{"formula": "Bi2Te3-type In2Te3", "sg": "R-3m", "xc": "vdW-DF", "cell volume (hexagonal axes) [Å³]": 525.6, "number of atoms in the cell": 15}
{"formula": "niobium zirconium tantalum silicide (NbZrTa2Si8)", "sg": "Amm2", "xc": "r²SCAN", "cell volume [Å³]": 368.0, "number of formula units Z": 2}